First-principles data

r2SCAN+rVV10 with HSE06 band edges run on P-43m Cu3TaSe4 (110)/I-42d CuInS2 (110) interface finished: valence offset (film less substrate) = 0.277 eV, conduction offset (film less substrate) = 1.48 eV